Simulation summary

| Compound | Space group | System | Functional | Remark | Result | observed |
|---|---|---|---|---|---|---|
| rock-salt KCl | Fm-3m | at 8 GPa | DFT (PBEsol) | doubtful | mean linear thermal expansion coefficient at 300 K 11.21 10⁻⁶/K; mean Grüneisen parameter at 300 K 1.114 | KCl (Fm-3m) at ambient pressure: Grüneisen parameter 1.44 (300 K); KCl (sylvite, Fm-3m) at ambient pressure: linear thermal expansion coefficient 35.97 10⁻⁶/K (273 K) |
| ordered Mg0.5Cd0.5Te | P-4m2 | - | DFT (PBEsol) | doubtful | mean linear thermal expansion coefficient at 300 K 4.649 10⁻⁶/K | - |